We ran r2SCAN on Sr3Ga4Ge4 (C2/m) and found that its ε′(633 nm) is 8.4 and its ε_2 at 633 nm is 18.
We ran r2SCAN+rVV10 on P4/nmm LaSF(001) on Pnma Sb2S3(100) and found that its ideal work of separation (W_sep) is 0.26 J/m2, its shortest distance across the interface is 3.00 Å and its interface dipole (ID) is 0.26 eV.
When HfNi2Si2 (I4/mmm) is calculated with r2SCAN, the reflectance (λ = 450 nm) is 40 %, the reflectance (λ = 550 nm) is 44 %, the reflectance (λ = 633 nm) is 42 % and the reflectance (λ = 650 nm) is 42 %.
We ran r2SCAN on Sr2AgFe2N3 (C2/c) and found that its principal EFG component V_zz at the Fe site is 9.81 ×10²¹ V/m² and its η_Q(Fe) is 0.76.